Simulation summary

compound & space group & theory & result \\
\hline
trigonal titanium(IV) sulfide & P$\bar{3}$m1 & r²SCAN+rVV10 & unit cell volume 57.81 Å³; number of atoms in the cell 3; volume per atom 19.27 Å³ \\
CdNbO3 & I4122 & DFT (r2SCAN) & conventional cell volume 606.0 Å³; number of formula units Z 8; volume per atom 15.15 Å³ \\